Simulation summary

Compound, Functional, Computed minimum direct band gap [eV]
half-Heusler HfNiSn, GW (G₀W₀@PBE), 1.869